Simulation summary

According to AMSET without the carriers' screening of phonons (r2SCAN's bands fitted to HSE06's, with spin-orbit coupling), Bi1 Sb3 Te6 (space group R$\bar{3}$m) (temperature: 600, bands: hse06, carriers: holes, doping: 19) has a rate at which polar phonons scatter holes in the pure crystal at 600 K of 57.9 per ps.